NiZnO2 [R-3m, rhombohedral]; r2SCAN+U; heat capacity Cv at 50 K: 9.2 J/(mol K); heat capacity Cv at 100 K: 34.8 J/(mol K); heat capacity Cv at 200 K: 68.8 J/(mol K); heat capacity Cv at 298 K: 82.8 J/(mol K); heat capacity Cv at 600 K: 95.2 J/(mol K); heat capacity Cv at 1000 K: 98.0 J/(mol K)
In9Au4Tb11 [Cmmm, orthorhombic]; ab initio molecular dynamics (r2SCAN, at a learned potential's melting point); latent heat of fusion (AIMD): 456 kJ/mol; volume change on melting: 6.0 %; volume of the solid at the calculated melting point from ab initio molecular dynamics: 26.65 Å3/atom; DFT-MD liquid density ρL at the computed Tm: 8.74 g/cm^3; mean self-diffusion coefficient D of the liquid at the calculated melting temperature from ab initio molecular dynamics: 0.4 10⁻⁵ cm²/s; N(EF) of the liquid at the calculated Tm (AIMD): 0.71 per eV and atom
wurtz-kesterite ZnAg2SiS4; first-order quasi-harmonic phonons in HSE06 (with r2SCAN's k-mesh correction); B_Reuss at 300 K from HSE06: 58.8 GPa; average linear CTE (300–1000 K, HSE06): 11.7 ×10⁻⁶ K⁻¹; αL (directional avg., 300 K, HSE06): 10.8 ×10⁻⁶ K⁻¹; average Grüneisen parameter at 300 K (HSE06): 1.13; constant-pressure heat capacity Cp at 300 K (HSE06): 179.2 J/(mol K); (∂P/∂T)_V at 300 K (HSE06): 1.97 MPa/K
Ti2SiO [R3m, rhombohedral]; PBEsol+DMFT; Sommerfeld parameter γ: 9.736 mJ/(mol K²)
AlIn4Mg2Sr [R-3m, rhombohedral]; DFT-r2SCAN; energy above the convex hull: 129 meV/atom; E_coh: 2.48 eV/atom; DOS at the Fermi level: 0.40 per eV per atom; unenhanced Sommerfeld coefficient γ: 7.52 mJ/(mol K²); mass density: 5.00 g/cm^3
PtRh4Fe [P4/mmm, tetragonal]; DFT-r2SCAN; energy above the convex hull: 92 meV/atom; E_coh: 5.40 eV/atom; DOS at the Fermi level: 1.06 per eV per atom; unenhanced Sommerfeld coefficient γ: 15.00 mJ/(mol K²); mass density: 13.31 g/cm^3; spin-orbit-corrected formation energy per atom: -0.048 eV/atom
Mg2Pd2AgZn5 [P4/mbm]; DFT-r2SCAN; energy above the convex hull: 70 meV/atom; E_coh: 2.50 eV/atom; DOS at the Fermi level: 0.29 per eV per atom; unenhanced Sommerfeld coefficient γ: 6.9 mJ/(mol K²); mass density: 7.22 g/cm^3
glassy Si0.93Al0.07O1.087N0.585; r2SCAN+rVV10 (remark: a learned potential made the glass); vibrational entropy at 300 K: 1.48 k_B per atom; zero-point energy: 106 meV/atom
Sn2Fr3Br9 [P-3m1, trigonal]; r2SCAN+rVV10; energy above the convex hull: 10 meV/atom; DOS at the Fermi level: 0.02 per eV per atom; unenhanced Sommerfeld coefficient γ: 0.8 mJ/(mol K²); mass density: 5.34 g/cm^3; spin-orbit-corrected formation energy per atom: -1.385 eV/atom
InPtSr3 [C2/m, monoclinic]; DFT-r2SCAN; energy above the convex hull: 94 meV/atom; E_coh: 3.28 eV/atom; DOS at the Fermi level: 0.52 per eV per atom; unenhanced Sommerfeld coefficient γ: 6.10 mJ/(mol K²); mass density: 5.37 g/cm^3; spin-orbit-corrected formation energy per atom: -0.560 eV/atom
Cr3LaO6 [Cmcm, orthorhombic]; harmonic phonons (r2SCAN+U, with PBEsol+U's Born charges); ω_upper/ω_lower of the lowest-lying phonon gap (r2SCAN+U, 1 if none): 1.05; vibrational zero-point energy at the r2SCAN+U level: 72.4 meV/atom; r2SCAN+U vibrational entropy S_vib at 298 K: 161 J/(mol K); r2SCAN+U harmonic constant-volume heat capacity at 298 K: 184 J/(mol K)
double perovskite RuNiY2O6; r2SCAN+U; heat capacity Cv at 50 K: 24 J/(mol K); heat capacity Cv at 100 K: 77 J/(mol K); heat capacity Cv at 200 K: 156 J/(mol K); heat capacity Cv at 298 K: 196 J/(mol K); heat capacity Cv at 600 K: 234 J/(mol K); heat capacity Cv at 1000 K: 243 J/(mol K)
AlZnMg2 [Pmmm, orthorhombic]; DFT-r2SCAN; energy above the convex hull: 66 meV/atom; E_coh: 2.13 eV/atom; DOS at the Fermi level: 0.33 per eV per atom; unenhanced Sommerfeld coefficient γ: 3.08 mJ/(mol K²); mass density: 3.22 g/cm^3
Zn2PtGe [P6_3/mmc, hexagonal]; DFT-r2SCAN; energy above the convex hull: 114 meV/atom; E_coh: 3.40 eV/atom; DOS at the Fermi level: 0.17 per eV per atom; unenhanced Sommerfeld coefficient γ: 1.64 mJ/(mol K²); mass density: 10.42 g/cm^3; spin-orbit-corrected formation energy per atom: -0.261 eV/atom
rhombohedral Ni3Se2 [R32], (10-10) surface, 5.1 Å film; PBEsol+DMFT; Sommerfeld parameter γ: 25.280 mJ/(mol K²)
ZnYSbO [P4/nmm, tetragonal]; DFT-r2SCAN; entropy of lattice vibrations at 50 K: 18.8 J/(mol K); entropy of lattice vibrations at 100 K: 50.4 J/(mol K); entropy of lattice vibrations at 200 K: 100.0 J/(mol K); entropy of lattice vibrations at 298 K: 134.4 J/(mol K); entropy of lattice vibrations at 600 K: 200.8 J/(mol K); entropy of lattice vibrations at 1000 K: 250.8 J/(mol K)
Ni2Zr2Y [I4/mmm, tetragonal]; PBEsol+DMFT; Sommerfeld parameter γ: 10.100 mJ/(mol K²)
TiV2C [Cmcm]; DFT-r2SCAN; energy above the convex hull: 85 meV/atom; E_coh: 5.85 eV/atom; DOS at the Fermi level: 0.69 per eV per atom; unenhanced Sommerfeld coefficient γ: 6.48 mJ/(mol K²); mass density: 5.87 g/cm^3
Fe2HoB2 [I4/mmm, tetragonal]; DFT-r2SCAN; energy above the convex hull: 48 meV/atom; DOS at the Fermi level: 0.29 per eV per atom; unenhanced Sommerfeld coefficient γ: 3.40 mJ/(mol K²); mass density: 8.57 g/cm^3; total magnetic moment without the 4f contribution: 3.12 μB per formula unit
Mo2RbPoO8 [C2/c, monoclinic]; DFT-r2SCAN; energy above the convex hull: 64 meV/atom; E_coh: 4.95 eV/atom; DOS at the Fermi level: 0.19 per eV per atom; unenhanced Sommerfeld coefficient γ: 5.5 mJ/(mol K²); mass density: 6.30 g/cm^3; spin-orbit-corrected formation energy per atom: -1.838 eV/atom
CoZrGe [Pnma, orthorhombic]; PBEsol+DMFT; Sommerfeld parameter γ: 6.429 mJ/(mol K²)
MoVCr2O6 [R3, rhombohedral]; r2SCAN+U; heat capacity Cv at 50 K: 12 J/(mol K); heat capacity Cv at 100 K: 53 J/(mol K); heat capacity Cv at 200 K: 137 J/(mol K); heat capacity Cv at 298 K: 183 J/(mol K); heat capacity Cv at 600 K: 230 J/(mol K); heat capacity Cv at 1000 K: 242 J/(mol K)
L12 Cu3Al [Pm-3m]; DFT-PBEsol; wavenumber of the lowest-lying optical phonon at the Brillouin zone centre (negative if imaginary): 166.3 cm^-1; isotropically averaged linear thermal expansion coefficient (TEC) at 300 K: 14.42 ×10⁻⁶ K⁻¹; Grüneisen parameter at 300 K: 2.069; Cp(300 K): 95.76 J/(mol K); entropy at 298.15 K: 120.44 J/(mol K); vs measured: Cu3Al (phase not stated): heat capacity 96.4 J/(mol K) (298 K)
LaB2C [R-3m, rhombohedral]; DFT-r2SCAN; energy above the convex hull: 22 meV/atom; E_coh: 6.50 eV/atom; DOS at the Fermi level: 0.30 per eV per atom; unenhanced Sommerfeld coefficient γ: 2.84 mJ/(mol K²); mass density: 5.52 g/cm^3